Task: estimate the HSE06 hybrid DFT result for Mg2Pb2S2TeSe (Pm) (remark: doubtful: two programs disagree under PBEsol).
Answer: imaginary refractive index (589 nm) 0.001